Calculated properties

Crystal, Space group, System, Functional, Result
CaLaPt, #123, -, r2SCAN, total DOS at the Fermi energy calculated with SOC 0.68 per eV per atom; cohesion energy calculated with SO coupling 4.54 eV/atom
LuMgFeO4, #160, -, r2SCAN+U, bulk modulus 160 GPa
tellurium trioxide(001) surface, #12, 3 O termination above 2 Te, r2SCAN+rVV10, E_cleav 18.4 meV Å⁻²; scalar surface stress ½ Tr f (positive if tensile) 0.1 N/m
Ba2Au2GaSn, #14, periodic 2/2 multilayer, HSE06, density of states within about 0.4 eV of the Fermi energy 0.503 states/eV per atom